Computed values

LuSeAt in Pmmn by r2SCAN+rVV10 -> unit cell volume 209.4 Å³, number of atoms in the cell 6
cubic CoAl$_2$ intermetallic in Fm-3m, cubic by BEEF-vdW -> unit cell volume 181.6 Å³, number of atoms in the cell 12
ZrN2O5 in P-1 by HSE06+D3 -> unit cell volume 961.3 Å³, number of formula units Z 8, volume per atom 15.02 Å³
Cu2SiSe2Te in Imm2 by DFT (r2SCAN) -> unit cell volume 269.0 Å³, number of formula units Z 2
Sc2WTe5 in P1 by r2SCAN+rVV10 -> unit cell volume (Z = 8) 1825 Å³, volume per atom 28.51 Å³
CuAu-ordered GaP$_{0.5}$As$_{0.5}$ by DFT (PBE) -> unit cell volume 88.94 Å³, number of atoms in the cell 4
rhombohedral PbHfO$_3$ (lead hafnium oxide) in R-3, rhombohedral by DFT (PBEsol) -> unit cell volume (hexagonal axes, 30 atoms) 494.1 Å³
Pt2Co2GeSi3 in Pm by DFT (PBEsol) -> unit cell volume 106.6 Å³, number of formula units Z 1
tetragonal Hf$_2$Ni$_2$Sn intermetallic in P4$_2$/mnm, tetragonal by DFT (r2SCAN) -> unit cell volume 332.2 Å³, number of atoms in the cell 20, volume per atom 16.61 Å³
GdLuGaAlO6 in P-1 by hybrid DFT (HSE06) -> unit cell volume (Z = 2) 211.4 Å³
orthorhombic AgF$_2$ (silver fluoride) in Cmce, orthorhombic by DFT (r2SCAN) -> unit cell volume (12 atoms) 167.4 Å³
trigonal PtOTe in P3m1, trigonal by rVV10 -> unit cell volume (Z = 1) 52.12 Å³